Simulation summary

the zeta-Cu₁₀Sn₃ (101̄0) surface (No. 176) (Cu₂Sn termination above 2 Cu) was studied in r2SCAN, where its WF equals 4.63 eV.
The (310) surface of HfW (Pm-3m) was studied in r2SCAN, where its WF equals 3.69 eV.
Within r2SCAN, the o-Mo₉Se₁₁ (010) surface (Se termination above 2 Se) is found to have a WF of 5.39 eV.
The (011̄2) face of La-Ni-Ir compound La₂NiIr₃ (No. 166) (NSP calculation) was studied in r2SCAN, where its WF equals 3.27 eV.
The (011̄8) face of Cs-Au compound CsAu₃ (No. 166) was studied in r2SCAN+rVV10, where its WF equals 2.39 eV.
Within HSE06, the (110) face of Hf-Zn compound Hf₅Zn (No. 123) (6.7 Å slab) is found to have a WF of 4.15 eV.
The (10-10) surface of Co2Pd (P-62m) (3.9 Å film) was studied in HSE06, where its WF equals 4.57 eV.
The (001) face of V-Sn compound VSn₂ (No. 70) (Sn termination above V) was studied in r2SCAN, where its WF equals 4.39 eV.
The (100) face of CaCu₃Co₄O₁₂ (calcium copper cobalt oxide) (No. 204) (CaCu₃O₄ termination above 2 O) was studied in r2SCAN+U, where its WF equals 4.77 eV.
Within r2SCAN, the (101) face of Y-Sc-In compound Y₅Sc₄In₄ (No. 87) (4.4 Å slab) is found to have a WF of 2.61 eV.
Within r2SCAN+rVV10, the (O₂)PdF₅ (011̄) surface (No. 1) (F termination above F, Pd (out of O₂Pd) and F) (remark: The work function lies outside the usual range, so it may be wrong) is found to have a WF of 9.76 eV.
Within r2SCAN, the (100) face of La-Pt-Ga compound La₃Pt₄Ga₄ (No. 71) (La₃Pt₄Ga₄ termination above La₃Pt₄Ga₄) is found to have a WF of 3.72 eV.